Crystal	Symmetry	Functional	Result
RaCdSnTe4	I-4	r2SCAN meta-GGA	volume of the unit cell 575.4 Å³; number of atoms in the cell 14; volume per atom 41.10 Å³
rock-salt GeSe	Fm-3m	rSCAN	unit cell volume (8 atoms) 176.8 Å³; volume per atom 22.10 Å³
TiPdAl2	P4/mmm	r2SCAN meta-GGA	unit-cell volume 60.60 Å³; number of formula units Z 1
Rb3PrNd2Te6	C2/m	r²SCAN+rVV10	volume of the unit cell (Z = 2) 937.0 Å³
Nb3Ge	Cmcm	HSE12s	unit cell volume (16 atoms) 270.2 Å³; volume per atom 16.89 Å³
Cr2SiB2	Cmmm	r2SCAN meta-GGA	unit cell volume (Z = 2) 87.50 Å³
MnTi2GeO6	P-3	r²SCAN+U	cell volume (80 atoms) 1023 Å³
Mg4BiSbN6	Cm	DFT (PBEsol)	unit-cell volume 335.4 Å³; number of atoms in the cell 24
Zr4Ta2Si5	C2/m	MACE-MPA-0 (machine-learned potential)	cell volume (Z = 2) 427.0 Å³
K3MoSe4	I-43m	r2SCAN meta-GGA	volume of the unit cell (Z = 2) 508.4 Å³; volume per atom 31.78 Å³
Na2W2O7	P21/c	r2SCAN meta-GGA	cell volume (Z = 2) 298.5 Å³
Cu2O	Pn-3m	r2SCAN meta-GGA	unit cell volume 76.56 Å³; number of atoms in the cell 6